Simulation summary

| Compound | Space group | Functional | Remark | Magnetic moment [μB/formula unit] |
|---|---|---|---|---|
| Gd2O3 | Ia-3 | PBE0 | - | 0.00 |
| Cu₂ZnGeTe₃S | Cm, no. 8 | r2SCAN+rVV10 | - | 0.00 |
| Mg₂YFe₂ | I4/mmm, no. 139 | r²SCAN | another spin order may be lower | 4.10 |
| NaZrS₂ | R3̄m, no. 166 | rev-vdW-DF2 | - | 0.00 |
| AcAg₁₆Ga₈Al₇Se₃₂ | P4̄, no. 81 | HSEsol | - | 0.00 |
| CeMn2I8 | C2/m | r2SCAN+U+rVV10 | - | 0.00 |
| KCu₂S₂ | I4/mmm, no. 139 | PBE | - | 0.00 |
| LaYAu3 | P4/nmm | r²SCAN | - | 0.00 |
| PbSiF6 | F-43m | PBE | - | 0.00 |
| full-Heusler ZrCo₂Ga | - | PBEsol+SOC | other calculations of this phase find no net moment | 0.98 |
| Ba2Ti6O13 | C2/m | r²SCAN | - | 0.00 |
| LiPdTe | P4/nmm, no. 129 | r2SCAN+rVV10 | - | 0.00 |